Ca2AlCrF10 (space group P-1), at 6 GPa by DFT-HSE06 → unit-cell parameter a 5.009 Å, unit cell dimension b 5.410 Å, unit-cell parameter c 7.318 Å, density 3.408 g/cm^3, mean nearest-neighbour distance 1.873 Å
NaCaB5O6(OH)6·5H2O (space group P-1) by PBE+D3 → isotropic shear modulus 20.1 GPa, tensile modulus (isotropic) 51.7 GPa, isotropic Poisson's ratio 0.286, single-crystal elastic constant C11 82.5 GPa, single-crystal elastic constant C12 18.6 GPa, single-crystal elastic constant C13 21.3 GPa
ordered Hf0.75Ti0.25O2 (space group P-1), H_{i} defect, growth conditions most conducive to defect formation by r2SCAN with HSE06 band edges → formation energy with the Fermi level at midgap 0.39 eV
baryte (BaSO4), (001) slab, 10.7-Å-thick slab by DFT-HSE06 → surface formation energy 0.34 J/m²
trigonal Sm2O2Se(01-11) covered by cubic Na2S(111) by r2SCAN+rVV10 with HSE06 band edges (remark: 4f levels left out) → hole barrier from Na2S into Sm2O2Se -0.550 eV, electron barrier from Sm2O2Se into Na2S 0.0643 eV
Sr-Rh-Sn compound SrRhSn (space group P4/nmm) by r2SCAN+rVV10 → plasma frequency 3.41 eV, RMS Fermi velocity 4.27 ×10⁵ m/s, interconnect figure of merit ρλ 19.0 ×10⁻¹⁶ Ω m², minimum plasma frequency 3.14 eV, largest principal plasma frequency 3.54 eV, best-axis ρλ 17.1 ×10⁻¹⁶ Ω m²
tantalum chromium aluminum carbide TaCr3Al2C2 (space group P3m1) by DFT-r2SCAN → magnetic moment per atom 0.00 Bohr magnetons per atom
Tl(0001)/tungsten carbide-structured MoC(10−10) stack by r2SCAN+rVV10 → W_sep 1.67 J/m², work of adhesion (capped at twice the metal surface energy) 0.94 J/m², contact angle θ 0 degrees, equilibrium interfacial distance d0 2.37 Å